{"formula": "CsI4Np", "sg": "C2/c, no. 15", "xc": "r2SCAN+U", "V_zz(Cs) [×10²¹ V/m²]": -4.30, "EFG asymmetry (Cs)": 0.17, "Cs NQCC (absolute value) [MHz]": 0.356, "highest NQR transition frequency for Cs [MHz]": 0.076}
{"formula": "SrPd2F6", "sg": "C2/m", "xc": "r2SCAN+rVV10", "V_zz(Sr) [×10²¹ V/m²]": 5.16, "EFG asymmetry (Sr)": 0.26, "Sr NQCC (absolute value) [MHz]": 38.1, "highest NQR transition frequency for Sr [MHz]": 6.31}